Q: What does DFT (LDA) give for Heusler GaTiCo2?
A: The volume of the conventional unit cell (16 atoms) is 184.0 Å³.

Task: estimate the DFT (PBEsol) result for Li4Lu (I4/m, #87).
Answer: unit cell volume 210.0 Å³ and number of formula units Z 2

Q: What does DFT (r2SCAN) give for La2AgSi (Fm-3m)?
A: The volume of the unit cell is 426.7 Å³, the number of formula units Z is 4 and the volume per atom is 26.67 Å³.

Task: estimate the DFT (r2SCAN) result for Zn6NbMg (P4/mmm, #123).
Answer: volume of the conventional unit cell (8 atoms) 121.9 Å³

Q: What does Stillinger-Weber (force field) give for ZnCdSeTe (R3m, #160)?
A: The cell volume (hexagonal axes) is 334.0 Å³ and the number of atoms in the cell is 12.

Task: estimate the DFT (PBEsol) result for cubic perovskite HfSrO3.
Answer: conventional cell volume (5 atoms) 68.71 Å³

Q: What does DFT (r2SCAN) give for NbNiBa2O6 (R-3m, #166)?
A: The unit cell volume (hexagonal axes) is 832.2 Å³ and the number of atoms in the cell is 60.

Q: What does Stillinger-Weber (force field) give for Zn3SSeTe (P3m1, #156)?
A: The unit-cell volume is 143.4 Å³ and the number of atoms in the cell is 6.

Task: estimate the MACE-MPA-0 (machine-learned potential) result for post-perovskite Ga2O3.
Answer: conventional cell volume (Z = 4) 191.9 Å³

Task: estimate the DFT (r2SCAN) result for ZnFeMn6N2 (P4/mmm, #123).
Answer: conventional cell volume 121.5 Å³, number of formula units Z 1 and volume per atom 12.15 Å³

Q: What does HISS+SOC give for La2Si3 (Imm2, #44)?
A: The unit cell volume is 248.6 Å³, the number of atoms in the cell is 10 and the volume per atom is 24.86 Å³.

Task: estimate the DFT (PBEsol) result for VBiPb2O6 (P4/mmm, #123) (remark: not the ground state).
Answer: cell volume V 140.4 Å³ and number of formula units Z 1

Q: What does DFT (r2SCAN) give for Mg2LiRbF6 (P4/mmm, #123)?
A: The conventional cell volume is 128.1 Å³, the number of atoms in the cell is 10 and the volume per atom is 12.81 Å³.

Task: estimate the MACE-MPA-0 (machine-learned potential) result for ZnCdSn2P3As (P1).
Answer: unit cell volume 203.3 Å³ and number of atoms in the cell 8

Task: estimate the DFT (PBEsol) result for Zr8CO3 (C2/m, #12).
Answer: unit-cell volume 383.3 Å³ and number of atoms in the cell 24

Q: What does DFT (r2SCAN) give for RhCaSi (P2_13, #198)?
A: The unit-cell volume is 250.2 Å³ and the number of formula units Z is 4.